When Hg3Zn2Te5 (No. 44) is calculated with r2SCAN, the lowest optical phonon at the zone centre (negative if imaginary) is 19.38 cm⁻¹, the mean lattice thermal conductivity at 300 K is 1.032 W/(m K) and the mean lattice thermal conductivity at 300 K with a single isotope of each element is 1.036 W/(m K).
We ran HSE06 on LiMn2SnO6 (P1) and found that its calculated least direct gap is 1.61 eV.